DFT results

According to PBEsol+D3, indium monosulfide (Pnnm) (remark: doubtful: it relaxed to a cell whose proportions differ from the given one's by over 8%) has a cell volume V (Z = 4) of 177.5 Å³.

At the r²SCAN level, wurtzite zinc telluride (P6$_{3}$mc) shows a cell volume V of 114.3 Å³ and a number of formula units Z of 2.

At the r²SCAN level, Fe$_{2}$Pt$_{6}$Au (C2/m) shows a cell volume V of 270.0 Å³, a number of formula units Z of 2 and a volume per atom of 15.00 Å³.

According to PBE+rVV10L, HfNbO4 (P-4m2, no. 115) has a cell volume V (6 atoms) of 65.85 Å³.

At the MACE-MPA-0 (machine-learned potential) level, La$_{3}$YO$_{8}$ (Cm) shows a cell volume V (24 atoms) of 361.3 Å³.

At the r²SCAN level, TiMo2Pt (P42/mmc) shows a cell volume V of 124.5 Å³ and a number of atoms in the cell of 8.

According to r2SCAN+rVV10, Sc$_{3}$SiC (Pm$\bar{3}$m) has a cell volume V (Z = 1) of 85.74 Å³.

According to GGA-PBEsol, perovskite-type rubidium niobate (Amm2) has a cell volume V of 134.4 Å³ and a number of atoms in the cell of 10.

According to r²SCAN, Na$_{7}$CdBC$_{57}$ (P1) has a cell volume V (66 atoms) of 741.2 Å³.

At the GGA-PBEsol level, HfTiFe$_{2}$Ir$_{2}$Ga$_{2}$ (P$\bar{4}$m2) shows a cell volume V of 110.1 Å³ and a number of formula units Z of 1.

According to DFT-LDA, CaCuAl (P4/nmm) has a cell volume V (6 atoms) of 116.7 Å³.

According to r2SCAN0, cubic strontium chloride has a cell volume V (Z = 4) of 340.0 Å³.

According to r²SCAN, HfTi$_{6}$Sn$_{4}$ (R$\bar{3}$m) has a cell volume V (hexagonal axes, 33 atoms) of 639.5 Å³.

At the GGA-PBEsol level, Lu$_{2}$C$_{3}$N$_{6}$ (C2/m) shows a cell volume V (22 atoms) of 260.9 Å³.

At the r2SCAN+SOC level, HfPt$_{2}$Ga (P6$_{3}$/mmc) shows a cell volume V (8 atoms) of 135.5 Å³.

At the PET-OMat-S (machine-learned potential) level, CoNiCu (Imm2) shows a cell volume V of 66.77 Å³ and a number of atoms in the cell of 6.